First-principles data

Compound	Symmetry	Theory	Result
Ga$_8$As$_5$Sb$_3$	R3m	PET-OMAD-S (machine-learned potential)	unit cell volume (hexagonal axes, 48 atoms) 1192 Å³
famatinite-type InGa$_3$P$_4$	I$\bar{4}$2m	GFN1-xTB (tight binding)	unit cell volume (16 atoms) 369.6 Å³
AgCuSO$_4$	I$\bar{4}$	PBEsol	unit cell volume (14 atoms) 182.8 Å³; volume per atom 13.06 Å³
V$_3$Se$_4$	C2/m	r²SCAN	unit cell volume (Z = 2) 271.5 Å³
Mg3Zn2Cu	Cmmm	r²SCAN	unit cell volume (Z = 2) 198.5 Å³
SnNbF$_6$	P2$_1$/c	r²SCAN+rVV10	unit cell volume (32 atoms) 457.9 Å³; volume per atom 14.31 Å³
RbCaPd$_4$Tl$_2$	P2/m	r²SCAN	unit cell volume 205.5 Å³; number of atoms in the cell 8; volume per atom 25.69 Å³
Ti$_3$Hg$_2$B$_4$	Immm	r²SCAN	unit cell volume (Z = 2) 223.6 Å³
Ga$_2$NP	R3m	PBE	unit cell volume (hexagonal axes) 194.0 Å³; number of formula units Z 3
Ge$_7$C$_5$	R3	GFN1-xTB (tight binding)	unit cell volume (hexagonal axes, Z = 3) 522.4 Å³
RuAl$_2$Sn$_4$	C2	r²SCAN	unit cell volume (Z = 6) 1088 Å³; volume per atom 25.91 Å³
Cs$_2$Hg$_6$S$_7$	P4$_2$nm	r²SCAN+rVV10	unit cell volume 818.7 Å³; number of atoms in the cell 30; volume per atom 27.29 Å³